Simulation summary

- Dy2O3 (110) (Ia-3)/GeAsSe (001) (Pnna) stack: r²SCAN+rVV10 ideal work of separation (W_sep) 0.42 J m-2, shortest film–substrate distance 2.81 Å, interfacial dipole shift -0.47 eV
- Fm-3m Ir2P(111) on Fm-3m BaSe(100): r²SCAN+rVV10 (remark: this method failed a lab check: work of separation) ideal work of separation (W_sep) 1.20 J m-2
- NiSb (10-11) (P63/mmc)/NaCl (100) (Fm-3m) stack, coincidence cell 2: r²SCAN+rVV10 (remark: this method failed a lab check: work of separation) ideal work of separation (W_sep) 0.550 J m-2
- Tc (0001) (P63/mmc)/Ag2SO4 (001) (Fddd) stack: r²SCAN+rVV10 (remark: this method failed a lab check: work of separation) ideal work of separation (W_sep) 1.82 J m-2
- Fm-3m CaF2(111) on P-3m1 Pr2O3(01-11), fit 2: r²SCAN+rVV10 ideal work of separation (W_sep) 1.07 J m-2, shortest film–substrate distance 2.26 Å, interfacial dipole shift -0.328 eV
- MgTe (11-20) (P63mc)/AlSb (110) (F-43m) stack: r²SCAN+rVV10 ideal work of separation (W_sep) 0.50 J m-2, shortest film–substrate distance 2.64 Å, interfacial dipole shift -0.26 eV
- WC (11-20) (P-6m2)/Mg2SiO4 (100) (Pnma) stack, coincidence cell 2: r²SCAN+rVV10 (remark: this method failed a lab check: work of separation) ideal work of separation (W_sep) 1.25 J m-2
- ZnSe (110) (F-43m)/V2MoO8 (010) (Cmm2) stack: r²SCAN+rVV10 ideal work of separation (W_sep) 0.56 J m-2, shortest film–substrate distance 1.94 Å
- Bi2O2Te (103) (I4/mmm)/AlSb (110) (F-43m) stack: r²SCAN+rVV10 ideal work of separation (W_sep) 1.03 J m-2, shortest film–substrate distance 1.75 Å, interfacial dipole shift -0.479 eV
- Pt (100) (Fm-3m)/GaSb (110) (F-43m) stack, coincidence cell 2: r²SCAN+rVV10 (remark: this method failed a lab check: work of separation) ideal work of separation (W_sep) 3.22 J m-2
- R-3m LiRhO2(10-14) on Fm-3m PbS(100): r²SCAN+rVV10 ideal work of separation (W_sep) 1.13 J m-2, shortest film–substrate distance 2.40 Å, interfacial dipole shift 0.587 eV
- Sr3SiO5 (101) (P4/ncc)/BaH2 (001) (Pnma) stack: r²SCAN+rVV10 ideal work of separation (W_sep) 1.12 J m-2, shortest film–substrate distance 2.41 Å, interfacial dipole shift 0.97 eV